Calculated properties

formula, space group, functional, result
C20O2I2F8, P21/c, r²SCAN+rVV10, energy above hull 345 meV/atom; cohesive energy 5.73 eV/atom; density 2.78 g/cm³; formation energy with spin-orbit coupling -0.420 eV/atom
NpBi₃K₃S₈, "R3̄m, #166", r²SCAN+rVV10, energy above hull 2 meV/atom; cohesive energy 3.79 eV/atom; density 4.83 g/cm³; formation energy with spin-orbit coupling -1.056 eV/atom
RbNpAs₂O₈, "R3̄, #148", r²SCAN+U, energy above hull 12 meV/atom; density 4.75 g/cm³
AlGaMgO₄, "P4₁22, #91", r2SCAN, energy above hull 0.0 meV/atom; cohesive energy 5.63 eV/atom; density 4.55 g/cm³
Hg₂CuRb₃Cl₈, "P3̄m1, #164", r²SCAN+rVV10, energy above hull 72 meV/atom; cohesive energy 2.74 eV/atom; density 4.10 g/cm³; formation energy with spin-orbit coupling -1.406 eV/atom
Sn₂Se₃ (tin sesquiselenide), "Pnma, #62", r²SCAN+rVV10, energy above hull 32 meV/atom; cohesive energy 3.43 eV/atom; density 5.64 g/cm³; formation energy with spin-orbit coupling -0.419 eV/atom
CrAlRbF₆, "Imma, #74", r²SCAN+U, energy above hull 10 meV/atom; density 3.60 g/cm³
Pb₂Tl₂O₃, "C2/c, #15", r2SCAN, energy above hull 24 meV/atom; cohesive energy 3.59 eV/atom; density 9.12 g/cm³; formation energy with spin-orbit coupling -0.876 eV/atom